Calculated properties

Formula; Symmetry; Method; E_hull [meV atom⁻¹]; E_coh per atom [eV atom⁻¹]; D(EF) [per eV per atom]; Bare electronic specific heat coefficient γ [mJ/(mol K²)]; Density [g cm⁻³]; Spin-orbit-corrected formation energy per atom [eV atom⁻¹]
hexagonal Zr4SbAs2P; P-6m2; r²SCAN; 69; 5.55; 0.28; 5.36; 6.59; -1.251